V6FeGa (Pm-3) / r2SCAN (remark: metallic, and in good metals electrons carry most of the heat) / bulk modulus divided by modulus of rigidity: 1.87 / longitudinal acoustic velocity: 6.58 km/s / transverse elastic wave velocity v_t: 3.68 km/s / Debye sound velocity v_D: 4.09 km/s / Debye temperature (Θ_D): 519 K / minimum phonon thermal conductivity: 1.4 W/mK
Ca3Al2Si3O12 (Ia-3d), Si on Al's site, in the growth that favours it most / r2SCAN with HSE06 band edges / formation energy (E_F = E_g/2): 0.36 eV
BaHf0.25Sn0.75O3/BaSnO3 heterojunction, coherently strained to (001)-oriented BaHf0.25Sn0.75O3 / a dielectric-dependent hybrid + SOC / valence band offset (BaHf0.25Sn0.75O3 relative to BaSnO3): -0.026 eV / calculated band gap E_g of BaHf0.25Sn0.75O3: 4.521 eV / calculated band gap E_g of BaSnO3: 2.965 eV
HfSi2(010)/t-HfO2(101) interface, lattice match 4 / r2SCAN+rVV10 (remark: this method failed a lab check: work of separation) / W_sep: 1.59 J/m2
NiTiMoO6 (Pbcn) / r2SCAN+U / E_f: -2.26 eV/atom
R3m InSe(0001) on I4/mmm Nd2O2Te(101) / r2SCAN+rVV10 / W_sep: 0.381 J/m2 / shortest nearest-neighbour distance across the interface: 3.25 angstrom / potential step due to the interface dipole: 0.835 eV
MnAlCr4S8 (F-43m) / r2SCAN / average frequency weighted by the Mn partial VDOS: 178 1/cm / average frequency weighted by the Al partial VDOS: 295 1/cm / average frequency weighted by the Cr partial VDOS: 223 1/cm / average frequency weighted by the S partial VDOS: 260 1/cm
K2AgBi (Cmcm) / r2SCAN shifted to the HSE06 gap + SOC / calculated absorption edge offset above E_g: 0.30 eV / energy at which direct absorption first reaches 10 per micrometre: 1.78 eV / direct contribution to the absorption coefficient at 589 nm: 31 per μm / ideal solar cell efficiency η (thickness L = 0.5 μm, direct absorption): 24.2 %
Ni3Ru/Al2O3 interface / r2SCAN with HSE06 band edges (remark: a learned potential made the glass; doubtful) / Φ_Bp: 3.869 eV
CaFe2As2 (P-3m1) / LDA (remark: not the ground state; doubtful) / volume: 17.4 Å3/atom
ZrCo6Si6 (P6/mmm) / WC / calculated bandgap energy: 0.00 eV
BaPb2Bi2 (R-3m) / r2SCAN+rVV10 / crystal density: 8.52 g cm⁻³ / ΔE vs. competing phases: -1 meV/atom / atomization energy per atom: 3.20 eV/atom / DOS at the Fermi level: 0.04 per eV per atom